DFT results

CoO6Si2Zn [C2/c], at 300 kelvin by r2SCAN+U -> lattice thermal conductivity 5.9 W/(m K), lattice contribution to thermal conductivity in the isotopically pure limit 5.9 W/(m K), κ_lat (grain size 100 nm) 4.1 W/(m K), phonon thermal diffusivity 2.3 mm²/s, constant-volume volumetric heat capacity ρc_v 2.53 MJ/(m³ K), specific-heat-weighted anharmonic phonon linewidth in percent of frequency 2.1
rock-salt NY by revTPSS -> unit-cell parameter a 4.897 Å [experimental value: a = 4.894 Å (B1)]
AgAsCdO4 [Fdd2] by r2SCAN meta-GGA -> density of states effective mass for electrons 0.30 mₑ, effective density of states in the conduction band at 300 K 4.1e+18 cm⁻³, CB1–CB2 separation 4.01 eV, effective mass of holes 4.3 mₑ, effective hole mass for density of states calculations 11 mₑ, effective valence band density of states (300 K) 9.1e+20 cm⁻³
chalcopyrite InLiSe2, at 300 kelvin by r2SCAN+rVV10 -> third- to second-order force ratio F_3/F_2 in percent at classical thermal displacements 23, percent of heat-carrying phonon scattering due to four-phonon processes 18, off-diagonal contribution to lattice thermal conductivity in percent 1
TiTaPt2AlCu3 [Pmm2], -2% biaxial strain in the (001) plane by MACE-MPA-0 (machine-learned potential) -> strain energy per atom 6.085 meV/atom, mean in-plane stress (negative in compression) -3.485 GPa
CaCo2Ga [R-3m] by r2SCAN meta-GGA -> shear modulus μ 34.3 GPa, tensile modulus 89.7 GPa, ν 0.31, D_calc 5.02 g/cm³, bulk modulus (K) 72.1 GPa, universal elastic anisotropy index 6.0
CaCoLa2Y [P4/mmm] by r2SCAN meta-GGA -> magnetization M 0.00 μB/atom
Cd3Pt [P4/mmm] by DFT-LDA (remark: doubtful) -> mean Fermi velocity ⟨v_F⟩ 8.783 10⁵ m/s
ordered Cd0.5Zn0.5S [I-42d] by r2SCAN meta-GGA -> m_h (∥ ab) 0.84 mₑ, m_h* (∥ c) 0.84 mₑ
BaSr2Np3N8 [R3m] by r2SCAN meta-GGA -> electric field gradient V_zz at Ba -4.49 ×10²¹ V/m², EFG asymmetry parameter η at the Ba site 0.01, abs(C_Q) for Ba 25.6 MHz, frequency of the uppermost Ba NQR line 12.8 MHz
Gd5Ir2 [C2/c] by r2SCAN meta-GGA -> slope of ln(magnetic moment) vs. ln(volume) 0.09, bulk modulus (K) 63.6 GPa
CdZn3Se4 [P-4m2], Zn vacancy, site 2f at 0.5 0.5 0.26 by r2SCAN+rVV10 with HSE06 band edges (remark: further charges may be stable) -> trap level E_t − E_v (2−/−) 0.87 eV, trap depth E_c − E_t (2−/−) 1.23 eV